Simulation summary

## Sb3OSe3 (space group P63/m)
HSE06, intrinsic part, bands filled at 300 K results
spin-Hall conductivity (SHC) at the HSE06 level: 118 ħ/e S/cm
collinear spin Hall conductivity from HSE06 with spins parallel to the spin current: 203 ħ/e S/cm